Compound, Symmetry, Case, Method, Lattice thermal conductivity along c at 300 K by the Boltzmann equation in HSE06 [W/(m K)]
ZnGa3GeP5, C2221, temperature: 300, HSE06 hybrid DFT, 59.98